DFT results

The selenium vacancy in ordered Cd0.5Zn0.5Se (space group No. 31) (site 2a at 0 0.1 0.61) was studied in DD-RSH-CAM, where its E(2+/0) - E_VBM equals 1.01 eV and its E_CBM - E(2+/0) equals 1.39 eV.

Aluminum at the hafnium position in ordered Hf0.5Zr0.5O2 (space group No. 2) was studied in HSE06, where its E(+/-) - E_VBM equals 1.21 eV and its E_CBM - E(+/-) equals 4.22 eV.

Within DD-RSH-CAM, a cadmium antisite on the sodium site in Na3Cd2AsO6 (space group No. 12) (site 2a at 0 0 0) (remark: further charges may be stable) is found to have an E(+/0) - E_VBM of 4.54 eV and an E_CBM - E(+/0) of 0.03 eV.

Within HSE06, an oxygen antisite on the nitrogen site in Zr3O3N2 (space group No. 8) (site 2a at 0.56 0 0.36) (remark: further charges may be stable) is found to have an E(+/0) - E_VBM of 3.84 eV and an E_CBM - E(+/0) of 0.04 eV.

In on Cd's site in NaCdAs (space group Pnma) was studied in HSE06, where its E(+/0) - E_VBM equals 0.23 eV and its E_CBM - E(+/0) equals 0.00 eV.

Sc on Nb's site in Sc11Nb3O24 (space group P1) (site 1a at 0.39 0.68 0.84) was studied in HSE06, where its E(0/2-) - E_VBM equals 1.10 eV and its E_CBM - E(0/2-) equals 3.70 eV.

Within HSE06, lanthanum at the strontium position in orthorhombic SrBi2Nb2O9 (remark: further charges may be stable) is found to have an E(+/0) - E_VBM of 3.17 eV and an E_CBM - E(+/0) of 0.47 eV.

Within HSE06, Mn on In's site in InAlN2 (space group Pna21) is found to have an E(2+/+) - E_VBM of 0.51 eV, an E_CBM - E(2+/+) of 2.27 eV, an E(+/0) - E_VBM of 0.92 eV, an E_CBM - E(+/0) of 1.85 eV, an E(0/-) - E_VBM of 1.60 eV and an E_CBM - E(0/-) of 1.17 eV.

Nitrogen at the oxygen position in zircon-type ZrSiO4 was studied in PBE0, where its E(2+/+) - E_VBM equals 1.56 eV, its E(+/0) - E_VBM equals 1.84 eV and its E(0/-) - E_VBM equals 2.87 eV.

Within r²SCAN, the titanium-nitrogen pair (Ti_Si–N_i) in 4H-SiC (remark: Ti_Si–N_i can rearrange into a lower defect) is found to have an E(2+/+) - E_VBM of 0.02 eV, an E(+/0) - E_VBM of 0.32 eV and an E(0/-) - E_VBM of 1.08 eV.

Within HSE06, copper at the magnesium position in MgCN2 (space group No. 166) is found to have an E(+/0) - E_VBM of 0.17 eV, an E_CBM - E(+/0) of 4.91 eV, an E(0/-) - E_VBM of 2.26 eV, an E_CBM - E(0/-) of 2.82 eV, an E(-/3-) - E_VBM of 4.57 eV and an E_CBM - E(-/3-) of 0.52 eV.

Within HSE06, nitrogen at the selenium position in Ag2In2SeS3 (space group No. 5) is found to have an E(0/-) - E_VBM of 0.46 eV and an E_CBM - E(0/-) of 0.89 eV.

An oxygen antisite on the chlorine site in ErMoO4Cl (space group No. 12) was studied in r2SCAN with HSE06 band edges (remark: 4f levels left out), where its E(+/0) - E_VBM equals 1.67 eV, its E_CBM - E(+/0) equals 2.09 eV, its E(0/-) - E_VBM equals 1.92 eV and its E_CBM - E(0/-) equals 1.84 eV.

S on O's site in Dy2OS2 (space group Pnma) was studied in r2SCAN with HSE06 band edges (remark: further charges may be stable; 4f levels left out), where its E(2+/0) - E_VBM equals 0.99 eV and its E_CBM - E(2+/0) equals 2.13 eV.

Within HSE06, the oxygen vacancy in double perovskite Ba2TmNbO6 (remark: further charges may be stable; 4f levels left out) is found to have an E(2+/+) - E_VBM of 3.40 eV, an E_CBM - E(2+/+) of 1.10 eV, an E(+/0) - E_VBM of 4.13 eV and an E_CBM - E(+/0) of 0.37 eV.

Nitrogen at the oxygen position in ordered Ge0.25Si0.75O2 (space group No. 154) (site 6c at 0.06 0.85 0.56) was studied in r2SCAN with HSE06 band edges (remark: further charges may be stable), where its E(0/-) - E_VBM equals 3.62 eV and its E_CBM - E(0/-) equals 3.35 eV.

Interstitial H in DyNbO4 (space group I41/a) was studied in DD-RSH-CAM (remark: 4f levels left out), where its E(+/0) - E_VBM equals 4.79 eV, its E_CBM - E(+/0) equals 1.83 eV, its E(0/-) - E_VBM equals 5.12 eV and its E_CBM - E(0/-) equals 1.50 eV.

A polonium self-interstitial in GaPoBr (space group No. 14) was studied in HSE06 (remark: further charges may be stable), where its E(2+/0) - E_VBM equals 0.85 eV and its E_CBM - E(2+/0) equals 1.35 eV.

Within r2SCAN with HSE06 band edges, a titanium antisite on the calcium site in CaTi2O5 (space group No. 55) (remark: further charges may be stable) is found to have an E(3+/2+) - E_VBM of 1.10 eV, an E_CBM - E(3+/2+) of 3.19 eV and an E(2+/+) - E_VBM of 3.47 eV.

Within HSE06, fluorine at the selenium position in Ag2InGaSe4 (space group No. 82) (remark: further charges may be stable) is found to have an E(+/-) - E_VBM of 1.13 eV and an E_CBM - E(+/-) of 0.05 eV.

Nitrogen at the oxygen position in Cu2HgO4 (space group No. 88) was studied in r2SCAN with HSE06 band edges, where its E(+/0) - E_VBM equals 0.64 eV, its E_CBM - E(+/0) equals 0.97 eV, its E(0/-) - E_VBM equals 1.54 eV and its E_CBM - E(0/-) equals 0.07 eV.

Within r2SCAN with HSE06 band edges, a zinc antisite on the selenium site in wurtzite ZnSe is found to have an E(2+/+) - E_VBM of 1.25 eV, an E_CBM - E(2+/+) of 1.21 eV, an E(+/0) - E_VBM of 1.46 eV, an E_CBM - E(+/0) of 0.99 eV, an E(0/-) - E_VBM of 2.03 eV and an E_CBM - E(0/-) of 0.43 eV.

Within r2SCAN+rVV10 with HSE06 band edges, the tellurium vacancy in CaAl2Te4 (space group No. 125) is found to have an E(2+/0) - E_VBM of 0.74 eV and an E_CBM - E(2+/0) of 1.23 eV.

Carbon at the arsenic position in skutterudite IrAs3 was studied in r2SCAN with HSE06 band edges, where its E(0/-) - E_VBM equals 0.00 eV and its E_CBM - E(0/-) equals 0.75 eV.

Fluorine at the oxygen position in BaSr2MgSi2O8 (space group No. 164) (site 2d at 1/3 2/3 1.0) was studied in r2SCAN with HSE06 band edges, where its E(+/-) - E_VBM equals 5.21 eV and its E_CBM - E(+/-) equals 1.45 eV.

Within HSE06, selenium at the bromine position in Pb2(BO3)Br (space group No. 150) (remark: further charges may be stable) is found to have an E(3+/+) - E_VBM of 0.43 eV, an E_CBM - E(3+/+) of 3.85 eV, an E(+/0) - E_VBM of 0.94 eV, an E_CBM - E(+/0) of 3.35 eV, an E(0/-) - E_VBM of 1.39 eV and an E_CBM - E(0/-) of 2.89 eV.

A copper antisite on the neodymium site in NdCuS2 (space group No. 14) was studied in r2SCAN with HSE06 band edges (remark: 4f levels left out), where its E(-/2-) - E_VBM equals 1.10 eV and its E_CBM - E(-/2-) equals 0.96 eV.

Within r²SCAN, N on O's site next to N on O's site in InGaZnO4 (space group P2/m) (an ordered alloy) (remark: N_O–N_O(+4) can rearrange into a lower defect; N_O–N_O(+4) may not be converged; N_O–N_O(+3) may not be converged) is found to have an E(4+/3+) - E_VBM of 0.37 eV.

Within HSE06, zirconium at the bismuth position in BiI3 (space group No. 162) is found to have an E(+/0) - E_VBM of 2.05 eV, an E_CBM - E(+/0) of 0.83 eV, an E(0/-) - E_VBM of 2.57 eV, an E_CBM - E(0/-) of 0.31 eV, an E(-/3-) - E_VBM of 2.68 eV and an E_CBM - E(-/3-) of 0.20 eV.

Manganese at the indium position in Ba2BiInSe5 (space group No. 36) was studied in r2SCAN+rVV10 with HSE06 band edges, where its E(+/0) - E_VBM equals 0.17 eV and its E_CBM - E(+/0) equals 1.62 eV.

Within r2SCAN+rVV10 with HSE06 band edges, the indium vacancy in Sr3In2P4 (space group No. 58) is found to have an E(2+/+) - E_VBM of 0.12 eV and an E_CBM - E(2+/+) of 1.21 eV.

Chlorine at the oxygen position in Zn4B6O13 (space group No. 217) (site 2a at 0 0 0) was studied in r2SCAN with HSE06 band edges (remark: further charges may be stable), where its E(+/-) - E_VBM equals 4.98 eV.